compound & symmetry & functional & result \\
\hline
GaHg$_{2}$AgTe$_{4}$ & I$\bar{4}$2m & mBEEF & unit-cell volume 521.4 Å³; number of formula units Z 2 \\
ilmenite magnesium metastannate & - & r2SCAN meta-GGA & unit cell volume (hexagonal axes, 30 atoms) 337.3 Å³ \\
Ga7P6As & R3m & PET-MAD-S 1.6 (machine-learned potential) & volume of the unit cell (hexagonal axes) 863.7 Å³; number of atoms in the cell 42 \\
hexagonal lanthanum sesquioxide & - & GGA-PBE & volume of the conventional unit cell 84.24 Å³; number of formula units Z 1 \\
CdHf$_{3}$B$_{4}$ & P$\bar{6}$m2 & r2SCAN meta-GGA & unit cell volume 103.0 Å³; number of formula units Z 1 \\
NpLaCs$_{2}$O$_{6}$ & Fm$\bar{3}$m & r2SCAN meta-GGA & cell volume V 720.4 Å³; number of formula units Z 4 \\
Mo$_{3}$NbC$_{2}$N$_{2}$ & Pm & r2SCAN meta-GGA & unit cell volume 83.77 Å³; number of formula units Z 1 \\
Ca2PbBiO6 & R3 & r2SCAN meta-GGA & unit cell volume (hexagonal axes) 440.2 Å³; number of formula units Z 3 \\
InCa$_{2}$ & Cmc2$_{1}$ & BEEF-vdW & unit-cell volume (Z = 4) 412.6 Å³ \\
Sc$_{4}$BS$_{3}$ & Cmmm & GGA-PBEsol & unit cell volume 264.4 Å³; number of formula units Z 2 \\
FeHfSb & F$\bar{4}$3m & r2SCAN meta-GGA & unit-cell volume (12 atoms) 229.6 Å³; volume per atom 19.13 Å³ \\
ordered Ga$_{0.75}$Al$_{0.25}$N & P3m1 & r²SCAN+D3(BJ) & cell volume (8 atoms) 90.36 Å³ \\
InGaAs2 & R3m & PET-OMAD-S (machine-learned potential) & conventional cell volume (hexagonal axes) 612.1 Å³; number of atoms in the cell 24 \\
Zr2CN & P-3m1 & GGA-PBE & conventional cell volume (4 atoms) 50.45 Å³ \\
TaSnS$_{2}$Te$_{2}$ & P3m1 & rev-vdW-DF2 & volume of the conventional unit cell 148.8 Å³; number of atoms in the cell 6 \\
Pt$_{7}$Rh$_{5}$ & C2/m & r2SCAN meta-GGA & unit cell volume 353.3 Å³; number of formula units Z 2 \\